Computed values

We ran r2SCAN on CsLiZnTe<sub>2</sub> (P3m1, no. 156) and found that its softest optical mode frequency at q = 0 (negative if unstable) is 47.01 cm⁻¹.
When GdTeSe<sub>2</sub>O (P4/nmm, no. 129) (+1.2% shear, axes [100] and [001]) is calculated with PET-OMat-S (machine-learned potential), the softest optical mode frequency at q = 0 (negative if unstable) is 32.80 cm⁻¹.
When Hf<sub>3</sub>Si<sub>2</sub> (P4/mbm, no. 127) (-3% (110) biaxial strain, out-of-plane dimension fixed) is calculated with r2SCAN, the softest optical mode frequency at q = 0 (negative if unstable) is 105.2 cm⁻¹.
When SrCu<sub>4</sub>P<sub>2</sub> (R-3m, no. 166) is calculated with HSE06, the softest optical mode frequency at q = 0 (negative if unstable) is 72.30 cm⁻¹.
We ran HSE06 on SrZrAu<sub>2</sub>Zn<sub>2</sub> (P-3m1, no. 164) and found that its softest optical mode frequency at q = 0 (negative if unstable) is 58.78 cm⁻¹.
When skippenite (Bi<sub>2</sub>Se<sub>2</sub>Te) ((0001) plane strained biaxially by +0.75%) is calculated with LDA, the softest optical mode frequency at q = 0 (negative if unstable) is 45.83 cm⁻¹.
We ran PBEsol on CdHg<sub>2</sub>Cu<sub>2</sub>Te<sub>5</sub> (R3m, no. 160) and found that its softest optical mode frequency at q = 0 (negative if unstable) is 15.90 cm⁻¹.
We ran rVV10 on GaCl (gallium monochloride) (C2/m, no. 12) and found that its softest optical mode frequency at q = 0 (negative if unstable) is 50.45 cm⁻¹.
We ran PBEsol on HfZr<sub>2</sub>Pt<sub>3</sub>Zn<sub>3</sub> (Amm2, no. 38) and found that its softest optical mode frequency at q = 0 (negative if unstable) is 89.06 cm⁻¹.
When Ba<sub>2</sub>SrCa (Pmmm, no. 47) is calculated with LDA, the softest optical mode frequency at q = 0 (negative if unstable) is 45.88 cm⁻¹.
When Hg4SiGe3Te4 (P3m1) (-0.75% biaxial strain in the (0001) plane) is calculated with PBEsol, the softest optical mode frequency at q = 0 (negative if unstable) is 44.06 cm⁻¹.
When Pd<sub>6</sub>CuAu<sub>2</sub>Zn<sub>3</sub> (Cmmm, no. 65) (at 10 gigapascals) is calculated with PET-OMat-S (machine-learned potential), the softest optical mode frequency at q = 0 (negative if unstable) is 74.26 cm⁻¹.
When CdAs2 (I4122) (-1.5% uniaxial strain along [110]) is calculated with LDA, the softest optical mode frequency at q = 0 (negative if unstable) is 48.45 cm⁻¹.
When α-VIr (-1.5% strain along the [100] axis, no transverse cell relaxation) is calculated with HSEsol, the softest optical mode frequency at q = 0 (negative if unstable) is 135.3 cm⁻¹.
We ran PBEsol on KRhSe<sub>2</sub> (P-3m1, no. 164) and found that its softest optical mode frequency at q = 0 (negative if unstable) is 96.39 cm⁻¹.
When Sr<sub>6</sub>AsN (C2/m, no. 12) (-2% strain applied along the [100] axis) is calculated with PBEsol, the softest optical mode frequency at q = 0 (negative if unstable) is 50.97 cm⁻¹.
We ran PBEsol on Ca4BiTe2Br (I4/mmm) (at 2 GPa) and found that its softest optical mode frequency at q = 0 (negative if unstable) is 48.44 cm⁻¹.
We ran PBEsol on LiGeP (R3m) and found that its softest optical mode frequency at q = 0 (negative if unstable) is 171.4 cm⁻¹ and its lattice thermal conductivity κ<sub>L</sub> along c at 300 K is 1.897 W m-1 K-1.
When LiZrRhSi (F-43m, no. 216) is calculated with BEEF-vdW, the softest optical mode frequency at q = 0 (negative if unstable) is 206.0 cm⁻¹.
We ran r2SCAN+D3(BJ) on AgNCO (Cmcm, no. 63) and found that its softest optical mode frequency at q = 0 (negative if unstable) is 21.67 cm⁻¹.
We ran HSE06 on Nb<sub>2</sub>PtAu (P4/mmm, no. 123) and found that its softest optical mode frequency at q = 0 (negative if unstable) is 55.16 cm⁻¹.
We ran PBEsol on RhNi<sub>3</sub>Cu<sub>4</sub> (I4/mmm, no. 139) and found that its softest optical mode frequency at q = 0 (negative if unstable) is 126.8 cm⁻¹.
When CdLaSn (P63/mmc) is calculated with HSE06, the softest optical mode frequency at q = 0 (negative if unstable) is 18.11 cm⁻¹.
When Hf2Ru6B (Fm-3m) is calculated with PBEsol, the softest optical mode frequency at q = 0 (negative if unstable) is 85.29 cm⁻¹, the electron-phonon interaction constant lambda is 1.059 and the electron mean free path (EMFP) at 300 K is 2.650 nm.
When AlRhH6 (R-3m) is calculated with PET-OMat-S (machine-learned potential), the softest optical mode frequency at q = 0 (negative if unstable) is -1091 cm⁻¹.
When MgTiZn (P4/nmm, no. 129) (with the lattice vectors of MgHfZn) is calculated with MACE-MPA-0 (machine-learned potential) (remark: doubtful: it relaxed to a cell whose proportions differ from the given one's by over 8%), the softest optical mode frequency at q = 0 (negative if unstable) is 79.27 cm⁻¹.
We ran PET-OMat-S (machine-learned potential) on HfCoNiSi<sub>3</sub> (R3m, no. 160) (at 6 gigapascals) and found that its softest optical mode frequency at q = 0 (negative if unstable) is 112.3 cm⁻¹.
When NiSi<sub>2</sub> (nickel disilicide) (Fm-3m, no. 225) ((110) plane strained biaxially by +0.75%) is calculated with GFN1-xTB (tight binding), the softest optical mode frequency at q = 0 (negative if unstable) is 170.7 cm⁻¹.
We ran PBEsol on NbTaW2Mo4 (P4/mmm) and found that its softest optical mode frequency at q = 0 (negative if unstable) is 119.6 cm⁻¹, its phonon-limited in-plane resistivity ρ<sub>ab</sub> at 300 K is 5.385 uOhm cm, its c-axis electron-phonon resistivity at 300 K is 5.374 uOhm cm, its electron-phonon interaction constant lambda is 0.270 and its electron mean free path (EMFP) at 300 K is 15.88 nm.
When Co5Hg (Cmmm) is calculated with MACE-MPA-0 (machine-learned potential), the softest optical mode frequency at q = 0 (negative if unstable) is 54.17 cm⁻¹.
When Sr<sub>2</sub>As<sub>2</sub>O<sub>2</sub>Te<sub>3</sub> (C2/m, no. 12) is calculated with PBEsol, the softest optical mode frequency at q = 0 (negative if unstable) is 33.68 cm⁻¹.
When TlK2RbI4 (P2/m, No. 10) is calculated with vdW-DF-cx, the softest optical mode frequency at q = 0 (negative if unstable) is 21.08 cm⁻¹.